First-principles data

Within Boltzmann transport with scattering in proportion to the density of states (r²SCAN's bands fitted to HSE06's, with spin-orbit coupling), bismuth monotelluride (P-3m1) is found to have a S (undoped, T = 300 K, τ⁻¹ ∝ DOS) of 20 uV/K, a Seebeck coefficient at 300 K and an electron concentration of 10²⁰ cm⁻³ with a scattering rate proportional to the density of states of -36 uV/K and a Seebeck coefficient α at 300 K for 10²⁰ cm⁻³ hole doping with relaxation time τ ∝ 1/DOS of 8 uV/K.